{"formula": "Ti60Ta20Zr20 metallic glass (at.%)", "xc": "r²SCAN", "remark": "a learned potential made the glass; some cells are partly ordered; this method failed its lab check", "total thermal conductivity at 300 K [W/(m K)]": 5.18, "κel(300 K) [W/(m K)]": 4.60, "phononic thermal conductivity kph at 300 K [W/(m K)]": 0.58}
{"formula": "amorphous Ni50B33Mo17", "xc": "r²SCAN", "remark": "a learned potential made the glass; this method failed its lab check", "total thermal conductivity at 300 K [W/(m K)]": 5.38, "κel(300 K) [W/(m K)]": 4.56, "phononic thermal conductivity kph at 300 K [W/(m K)]": 0.82}